Computed values

DFT-r2SCAN run on RuZr6O (No. 2) finished: conventional cell volume (8 atoms) = 153.4 Å³
r2SCAN+D4 run on C2N4Se2 (C2/m) finished: volume of the unit cell = 258.7 Å³, number of formula units Z = 2
DFT-PBEsol run on InAlB2As4 (I-42m) finished: unit-cell volume = 304.0 Å³, number of atoms in the cell = 16
DFT-PBEsol run on Zr3Nb2WN6 (Cmmm) finished: unit cell volume (Z = 2) = 264.6 Å³
DFT (LDA) run on Mo2SSe3 (P3m1) finished: unit-cell volume (6 atoms) = 113.0 Å³
DFT-r2SCAN run on Pt4Sc3 (No. 148) finished: volume of the conventional unit cell (hexagonal axes, 42 atoms) = 732.9 Å³, volume per atom = 17.45 Å³
DFT-r2SCAN run on NiMgGe (No. 62) finished: volume of the conventional unit cell = 179.4 Å³, number of atoms in the cell = 12
r2SCAN+rVV10 run on PtPd5Se12 (No. 12) finished: conventional cell volume = 760.7 Å³, number of formula units Z = 2
DFT-PBE run on Y2TiLaO6 (No. 156) finished: cell volume V (Z = 1) = 135.0 Å³
r2SCAN+rVV10 run on 3R-molybdenum disulfide finished: unit cell volume (hexagonal axes, Z = 3) = 162.3 Å³
DFT-HSE06 run on AlLaCaSi (No. 38) finished: cell volume V = 214.3 Å³, number of atoms in the cell = 8, volume per atom = 26.79 Å³
DFT-r2SCAN run on HgCuS2 (No. 122) finished: volume of the conventional unit cell = 339.0 Å³, number of atoms in the cell = 16